First-principles data

[PBEsol] LaSiGe (space group P6/mmm): cell volume (Z = 2) = 133.1 Å³
[r2SCAN] beta-FeHTi (space group Pmma, no. 51): conventional cell volume (Z = 2) = 58.56 Å³, volume per atom = 9.760 Å³
[r²SCAN+rVV10] Cu2CdSiTe3Se (space group Cm): volume of the conventional unit cell = 417.9 Å³, number of formula units Z = 2
[r2SCAN] Cu4IrO4 (space group I4/mmm, no. 139): conventional cell volume = 233.5 Å³, number of formula units Z = 2, volume per atom = 12.97 Å³
[GFN1-xTB (tight binding)] WC-type vanadium mononitride: volume of the conventional unit cell = 15.58 Å³, number of formula units Z = 1, volume per atom = 7.789 Å³
[r2SCAN] Na3Sm2(BO3)3 (space group Amm2): unit cell volume (Z = 2) = 393.0 Å³
[r2SCAN] BePbSSe (space group R3m, no. 160): unit cell volume (hexagonal axes, Z = 3) = 311.7 Å³
[MACE-MPA-0 (machine-learned potential)] Co2MnNi6 (space group C2/m): volume of the unit cell (18 atoms) = 201.2 Å³
[PBE] O4SiSn (space group I4_1/amd, no. 141): cell volume V = 263.9 Å³, number of atoms in the cell = 24
[PET-OMat-S (machine-learned potential)] As2Ga4NSb (space group R3m, no. 160): cell volume (hexagonal axes, Z = 3) = 530.9 Å³
[r2SCAN] AgBr8CuGa2 (space group C2, no. 5): conventional cell volume (Z = 2) = 764.0 Å³
[PBE] CHfMoN (space group R3m, no. 160): unit cell volume (hexagonal axes, 12 atoms) = 134.3 Å³, volume per atom = 11.19 Å³
[PBE+U] gadolinium orthoferrite (GdFeO3): unit cell volume (Z = 4) = 236.8 Å³
[SevenNet-0 (machine-learned potential)] AlGaInSb3 (space group Pm, no. 6): unit cell volume = 333.6 Å³, number of atoms in the cell = 12
[PET-OMat-S (machine-learned potential)] CuFeSe2 (space group P3m1): unit cell volume (4 atoms) = 85.44 Å³, volume per atom = 21.36 Å³
[r²SCAN+U] CoF6K2Zn (space group Fm-3m, no. 225): volume of the conventional unit cell (Z = 4) = 534.0 Å³